* Nb9Se [No. 12]: r2SCAN unit-cell volume 719.6 Å³, number of formula units Z 4